Calculated properties

compound  space group  system  theory  remark  result
C7H7MnN7O (0 1 0)  Cc  top layer N, then H, N (out of CN), H (out of CH2), HN (out of CHN), C (out of CHN), CH (out of CH2), C (out of CN), 2 H, C and N  r2SCAN+rVV10  -  moment within spheres of topmost atoms (Mn) 3.92 μB
Sc2IrAu  P4/mmm  -  r2SCAN  -  absorption of a small sphere in water (400 to 700 nm) 23 μm²/μm³; absorption of a small sphere in water (700 to 1350 nm) 6.3 μm²/μm³
ScZr2Pd  Cmcm  -  r2SCAN  -  spin polarisation of the current, negative for the minority spin 0.00 %; lowest plasma frequency of any direction 2.64 eV; highest plasma frequency of any direction 3.15 eV; resistivity times mean free path 17.6 10⁻¹⁶ Ω m²; resistivity times mean free path, along the best axis 13.7 10⁻¹⁶ Ω m²; resistivity times mean free path, along the worst axis 22.4 10⁻¹⁶ Ω m²
RaMnSbF  P4/nmm  -  r2SCAN+rVV10 shifted to the HSE06 gap  -  calculated onset above band gap 0.01 eV; onset of direct absorption at 10 per μm 2.40 eV; direct absorption at 589 nm 4.1 per μm; efficiency of an ideal solar cell 0.5 μm thick by direct absorption 29.3 %
La2Zn4Al3Sn  P-4m2  -  r2SCAN  -  reflectance (450 nm) 59 %; reflectance (550 nm) 58 %; reflectance (633 nm) 61 %; reflectance (650 nm) 60 %
InGa3P2Sb2  R3m  -  r2SCAN  without LO-TO splitting  highest zone-center phonon frequency 356 cm-1
K2Te  Fm-3m  -  B3LYP  -  calculated least direct gap 3.26 eV
Ca3Al2P4  C2/c  -  HSE06  -  electronic permittivity 7.42; refractive index 2.72; birefringence 0.125; reflectance below the gap 0.214; electronic polarisability 32.6 Å³ per formula unit
Sc3GaO6  R-3  evaluated at temperature T = 600 K  r2SCAN  -  cubic forces at classical thermal displacements percent of harmonic 19; four phonon percent of heat carrying phonons scattering 5; tunnelling percent of conductivity 18
alpha-BaZn2As2  -  -  r2SCAN  -  band gap's slope at 300 K (by thermal expansion) 0.09 meV/K; band gap's zero point shift (by thermal expansion) 8 meV; band gap's shift at 300 K (by thermal expansion) 30 meV
YAgCu  I4mm  calcium on the yttrium site (Ca(Y)), site fraction 1/9  r2SCAN  -  substitution energy 0.5 eV
NbPtBe  Pnma  -  r2SCAN  -  states at Fermi level with spin-orbit coupling 0.61 per eV per atom; cohesive energy with spin-orbit coupling 5.77 eV/atom
SrPtAu11  C2/m  -  r2SCAN  -  field gradient Vzz (Sr) -1.74 ×10²¹ V/m²; field gradient's asymmetry (Sr) 0.84; quadrupole coupling size (Sr) 12.8 MHz; highest NQR line (Sr) 2.01 MHz
Hf2ON2  P1  -  r2SCAN  -  electrons per atom (filled shells, Hf 5d) 1.9; band centre from the valence band top (filled shells, Hf 5d) -3.43 eV; electrons per atom (filled shells, O 2p) 5.0; band centre from the valence band top (filled shells, O 2p) -4.14 eV; electrons per atom (filled shells, N 2p) 4.2; band centre from the valence band top (filled shells, N 2p) -2.30 eV
LiNbO3-type magnesium metastannate  -  evaluated at temperature T = 300 K  r2SCAN  -  median free path (heat carriers) 91 nm; median speed (heat carriers) 3.9 km/s; median lifetime (heat carriers) 22 ps
Ag2SiSe3  Cmc2_1  electrons as charge carriers  HSE06 with spin–orbit coupling  -  Seebeck coefficient at 300 K (doping 1e+18 per cm³) -270 μV/K; Seebeck coefficient at 300 K (doping 1e+19 per cm³) -105 μV/K; Seebeck coefficient at 300 K (doping 1e+20 per cm³) -28 μV/K
Cs3AuGe4  Pmmn  at 300 K  r2SCAN  -  cubic forces at classical thermal displacements percent of harmonic 23; four phonon percent of heat carrying phonons scattering 17; tunnelling percent of conductivity 19
BaMo2O2(P2O7)2 (0 1 0)  P2_1/c  top layer half a layer of O, then half a layer of O, MoP, O, O, O, O, P, O, O, Ba, O, O, P, O, O, O, O, MoP, 2 O, 2 O and MoP, from the bulk band edges  r2SCAN+U  -  surface electron affinity 4.9 eV
Cu3Au8Al2  Cmmm  -  r2SCAN  -  nearest neighbours (Au–Al) 2.56 Å; nearest neighbours (Cu–Au) 2.64 Å
orthorhombic perovskite samarium scandate  -  -  SCAN  -  formation energy -3.9 eV/atom
LaRuSbO  P4/nmm  -  r2SCAN  -  states at Fermi level with spin-orbit coupling 0.29 per eV per atom
BaBi2  P21/m  -  r2SCAN+rVV10  -  elastic constant (C44) 20.3 GPa; elastic constant (C55) 18.5 GPa; elastic constant (C66) 27.4 GPa; elastic constant (C15) -3.0 GPa; elastic constant (C25) -0.6 GPa; elastic constant (C35) 0.6 GPa
Bi2SnS4  R-3m  -  r2SCAN+rVV10  -  layer electron affinity 5.19 eV; layer thickness between outermost nuclei 9.99 Å; layer strain when freed -0.2 %; layer spacing in the crystal 12.71 Å; shortest contact between layers 3.61 Å
Ti3Ni  Pm-3n  -  LDA  -  density of states within about 0.2 eV of the Fermi level 1.348 states/eV per atom